Simulation summary

- half-Heusler TiFeSb: r2SCAN net magnetic moment per f.u. 0.98 μB
- NaLiZnB₂O₅ (space group P1̄): r2SCAN magnetic moment 0.00 μB/formula unit
- L10 TiGa: r2SCAN net magnetic moment 0.00 μB per formula unit
- Ni2HfGa (space group Fm-3m): HSE06 total spin moment per formula unit 0.41 μB
- MnFe₃N₄ (space group P4̄m2): r2SCAN net magnetic moment 0.91 μB per formula unit
- BeMn₃O₆ (space group R3): HSE06 (remark: another spin order may be lower) net magnetic moment per f.u. 1.0 μB
- MnFe₂Sb₂(PO₄)₆ (space group R3̄): r²SCAN+U magnetic moment 5.00 μB per formula unit
- LiTiO₂ (space group I4₁/amd): r²SCAN+rVV10 (remark: the magnetic order is undecided) magnetic moment per formula unit 0.00 μB
- GeAs (space group P3m1): r²SCAN+D4 magnetic moment 0.00 μB/formula unit
- CuZn₇In₁₆O₃₂ (space group P4̄3m): r²SCANh (remark: the magnetic order is undecided) magnetic moment 1.00 μB/formula unit
- MgSnN₂ (space group Fd3̄m): r²SCAN+rVV10 total spin moment per formula unit 0.00 μB
- In₃O₄ (space group Fd3̄m): HSE06 net magnetic moment per f.u. 0.00 μB
- Ti4Co3Cu (space group Im-3m): r2SCAN magnetic moment 1.66 μB per formula unit
- LuPtGe (space group Pnma): r2SCAN total magnetic moment per formula unit 0.00 μB
- CaCu₂SnSe₄ (space group I4̄2m): r2SCAN total magnetic moment 0.00 μB per formula unit
- AuRhF₆ (space group R3̄): r2SCAN net moment 2.0 μB/formula unit
- ErLuCl₆ (space group C2): r²SCAN+rVV10 (remark: 4f moments left out) magnetic moment per formula unit 0.00 μB
- CsLaSe2 (space group R-3m): r2SCAN magnetic moment 0.00 μB per formula unit
- Ba₃SiTe₅ (space group P4/ncc): r2SCAN net magnetic moment 0.00 μB per formula unit
- CdCr2VO6 (space group R3): HSE06 (remark: another spin order may be lower) net magnetic moment 7.0 μB per formula unit
- PrAgAl3 (space group I4mm): PBEsol+SOC (remark: other calculations of this phase find no net moment) total magnetic moment per formula unit 2.15 μB
- WReS₄ (space group P6̄m2): PBEsol magnetic moment per formula unit 0.48 μB
- Ti₄N₅H (space group I4): r2SCAN magnetic moment per formula unit 0.00 μB
- Mo3N2 (space group R-3m): HSE06+D3 total magnetic moment 0.00 μB/formula unit
- Ba₂RuSnO₆ (space group Fm3̄m): PBE (remark: other calculations of this phase find no net moment) magnetic moment 2.19 μB/formula unit
- Cs2MnAuCl6 (space group I4/mmm): r²SCAN+U+rVV10 magnetic moment 4.0 μB/formula unit
- Na₂FeIrO₆ (space group R3): r²SCAN+U (remark: the magnetic order is undecided) total spin moment 3.0 μB per formula unit
- CaHgSn₆ (space group Fm3̄m): r2SCAN net magnetic moment 0.00 μB per formula unit
- MnSn₂I₆ (space group P3̄1m): r²SCAN+U+rVV10 net magnetic moment 0.00 μB per formula unit
- RhIrP (space group Pnma): r2SCAN net magnetic moment 0.00 μB per formula unit
- Ta₃BC₂ (space group P3̄m1): r2SCAN total magnetic moment per formula unit 0.00 μB
- RuFe₂Ni (space group P4/mmm): PBE (remark: another spin order may be lower) net moment 5.16 μB/formula unit